{"formula": "AuPt2Sc3", "sg": "#123", "case": "(001) surface, terminated by Au over Sc and, on the other side, terminated by Sc over Pt, Sc and Pt", "xc": "r²SCAN", "mean surface energy γ [J/m2]": 1.50, "average isotropic surface stress (positive = tensile) [N/m]": 1.1}
{"formula": "Al20Cr2La", "sg": "#227", "case": "(111) surface, terminated by La over 3 Al and, on the other side, terminated by 3 Al over 3 Al and 6 Al", "xc": "r²SCAN", "mean surface energy γ [J/m2]": 1.01, "average isotropic surface stress (positive = tensile) [N/m]": 2.1}
{"formula": "TaW2Mo", "sg": "Immm", "case": "(101) surface, ending in Mo over W and, on the other side, ending in W over Ta", "xc": "r²SCAN", "mean surface energy γ [J/m2]": 3.78, "average isotropic surface stress (positive = tensile) [N/m]": 3.7}
{"formula": "Sr2Cr3As2O2", "sg": "I4/mmm", "case": "(114) surface, ending in Cr over SrAs and, on the other side, ending in SrAs over Cr2O2", "xc": "r²SCAN", "mean surface energy γ [J/m2]": 1.23, "average isotropic surface stress (positive = tensile) [N/m]": 0.2}
{"formula": "AuGaTi6", "sg": "#200", "case": "(100) surface, terminated by Ti over Ti2Au and, on the other side, terminated by Ti2Ga over Ti", "xc": "r²SCAN", "mean surface energy γ [J/m2]": 1.98, "average isotropic surface stress (positive = tensile) [N/m]": 1.4}
{"formula": "Al8HfSc3", "sg": "#160", "case": "(10-11) surface, terminated by Sc over 3 Al, Sc, Al and Hf and, on the other side, terminated by Al over Sc, 3 Al and Hf", "xc": "r²SCAN", "mean surface energy γ [J/m2]": 1.52, "average isotropic surface stress (positive = tensile) [N/m]": 1.7}
{"formula": "Ca2N8Si5", "sg": "#9", "case": "(001) surface, terminated by Si over CaN and, on the other side, terminated by Si over 2 N", "xc": "r²SCAN", "mean surface energy γ [J/m2]": 2.19, "average isotropic surface stress (positive = tensile) [N/m]": 1.4}
{"formula": "ZrTiBi", "sg": "I4/mmm", "case": "(110) surface, ending in Ti over ZrBi and, on the other side, ending in ZrBi over Ti", "xc": "r²SCAN", "mean surface energy γ [J/m2]": 1.16, "average isotropic surface stress (positive = tensile) [N/m]": 1.5}
{"formula": "ZnMn2Se4", "sg": "Fd-3m", "case": "(110) surface, ending in half a plane of Se over Mn and, on the other side, ending in half a plane of Se over ZnMnSe2", "xc": "r²SCAN", "mean surface energy γ [J/m2]": 0.62, "average isotropic surface stress (positive = tensile) [N/m]": 0.0}
{"formula": "Sr2CoO4", "sg": "I4/mmm", "case": "(101) surface, ending in half a plane of Sr over O", "xc": "r²SCAN", "mean surface energy γ [J/m2]": 1.18, "average isotropic surface stress (positive = tensile) [N/m]": 1.0}
{"formula": "Au2P3", "sg": "#12", "case": "(111) surface, terminated by Au over P and, on the other side, terminated by P over P and Au", "xc": "r²SCAN", "mean surface energy γ [J/m2]": 0.68, "average isotropic surface stress (positive = tensile) [N/m]": 0.5}
{"formula": "Cu2HgSeSiTe3", "sg": "#8", "case": "(110) surface, terminated by a half-occupied layer of Hg over Te, Cu and Se and, on the other side, terminated by a half-occupied layer of Hg over Te, Cu and Te", "xc": "r2SCAN+rVV10", "mean surface energy γ [J/m2]": 0.49, "average isotropic surface stress (positive = tensile) [N/m]": 0.1}
{"formula": "In3La4Zn", "sg": "#123", "case": "(100) surface, terminated by 2 In (out of ZnIn3) over 4 La and, on the other side, terminated by ZnIn (out of ZnIn3) over 4 La", "xc": "r²SCAN", "mean surface energy γ [J/m2]": 1.07, "average isotropic surface stress (positive = tensile) [N/m]": 0.5}
{"formula": "Sr2Rh4GaSb3", "sg": "P-4m2", "case": "(001) surface, ending in half a plane of Sr over Rh and, on the other side, ending in half a plane of Sr over Sb", "xc": "r²SCAN", "mean surface energy γ [J/m2]": 1.11, "average isotropic surface stress (positive = tensile) [N/m]": 0.5}
{"formula": "Co6GaAl5", "sg": "Cmmm", "case": "(010) surface, ending in Co2GaAl over Co2Al2 and, on the other side, ending in Co2Al2 over Co2Al2", "xc": "r²SCAN", "mean surface energy γ [J/m2]": 2.16, "average isotropic surface stress (positive = tensile) [N/m]": 2.5}
{"formula": "C16H12CdCl2N4O2", "sg": "C2/c", "case": "(100) surface, ending in H over H and C and, on the other side, ending in Cl over Cd", "xc": "r2SCAN+rVV10", "mean surface energy γ [J/m2]": 0.25, "energy of filled surface states above the top of the valence band [eV]": 0.15, "average isotropic surface stress (positive = tensile) [N/m]": 0.2}